* tetragonal TiCaO₃ perovskite: WC conventional cell volume 222.6 Å³, number of atoms in the cell 20, volume per atom 11.13 Å³